[r2SCAN+U] Mg₂FeTaO₆ [P2₁/m, monoclinic]: stiffness coefficient c44 = 84.6 GPa, stiffness coefficient c55 = 83.1 GPa, stiffness coefficient c66 = 92.1 GPa, stiffness coefficient c15 = 1.7 GPa, stiffness coefficient c25 = 0.8 GPa, stiffness coefficient c35 = 4.7 GPa
[r2SCAN] VFeRu2 [Fm-3m]: real part of the dielectric function at 633 nm = 13, dielectric loss factor ε″ at 633 nm wavelength = 43
[PBEsol] BaSiSb₂O₈ [C2/m, monoclinic], at the lattice parameters of BaSiP₂O₈ (remark: doubtful): directionally averaged hole effective mass (harmonic mean) = 1.300 m0
[r2SCAN] Zr₂ZnP [Amm2, orthorhombic]: imaginary dielectric function ε_2 (interband only) at 3 eV = 14, imaginary dielectric function ε_2 (interband only) at 5 eV = 9.8
[r2SCAN shifted to the HSE06 gap] KSb₂(PO₄)(SO₄)₂ [P1̄, triclinic]: zero-frequency electronic refractive index = 1.75, high-frequency dielectric constant ε_∞ = 3.07, refractive index at 589 nm = 1.78, double refraction at long wavelengths = 0.076, birefringence at 589 nm = 0.084, Abbe value = 40
[r2SCAN] Rh₄GaSb [Cmcm, orthorhombic]: imaginary dielectric function ε_2 (interband only) at 3 eV = 13, imaginary dielectric function ε_2 (interband only) at 5 eV = 8.0
[r2SCAN+U] perovskite DyVO₃ (remark: without LO-TO splitting): maximum zone-center phonon frequency (no LO-TO splitting) = 665 cm-1
[r2SCAN+D3(BJ)-ATM] SnGe₅N₈ [Pm, monoclinic] (remark: doubtful: it includes the strain energy of another functional's geometry): formation energy = -0.1 eV per atom
[r2SCAN] Rb₃CmF₈ [I4/mmm, tetragonal]: VB effective density of states at 300 K = 7.2e+20 per cm³, VB1–VB2 splitting in the spin channel of the VBM = 0.00 eV, energy offset to the valence-band maximum of the other spin channel = 0.36 eV
[PBEsol] SnGe3O8 [C2/m], -2% uniaxial strain along [100]: theoretical direct band gap = 1.308 eV
[HSE06] Ba3Fe2Ge4O14 [C2]: theoretical smallest direct gap = 3.80 eV
[r2SCAN] ErPtZn [Pnma, orthorhombic]: N(E_F) including spin-orbit coupling = 0.44 per eV per atom
[r2SCAN] Na₃PrPm₂S₆ [C2/m, monoclinic]: formation energy = -2.1 eV per atom
[PBEsol] CsRb₂ReO₄ [I4̄, tetragonal], +0.8% (001) biaxial strain: V/N = 22 Å³/atom
[r2SCAN] LaCo₂GeN [Cmcm, orthorhombic]: stiffness coefficient c44 = 64.4 GPa, stiffness coefficient c55 = 93.3 GPa, stiffness coefficient c66 = 81.0 GPa
[r2SCAN] Ba₂MgAl₇ [P4̄m2, tetragonal]: 400–700 nm absorption cross section per volume of a sphere in water in the small-particle limit = 11 μm²/μm³, 700–1350 nm absorption cross section per volume of a sphere in water in the small-particle limit = 4.7 μm²/μm³